Calculated properties

α-Ce [Fm-3m] / r2SCAN meta-GGA / dimensionless electron–phonon coupling (EPC) strength λ: 0.25 / superconducting transition temperature: 0.00 K / anisotropic T_c: 0.00 K / phonon-enhanced Sommerfeld coefficient: 4.5 mJ/(K² mol of formula units) / total DOS at the Fermi level (both spins): 1.53 per eV per atom / Drude plasma frequency: 4.6 eV [lab value: Ce (alpha, Fm-3m): Sommerfeld coefficient 12.8 mJ/(mol K²) (low-temperature heat capacity)]